[SCAN] rock-salt NbC (Fm-3m): unit cell volume (Z = 4) = 89.55 Å³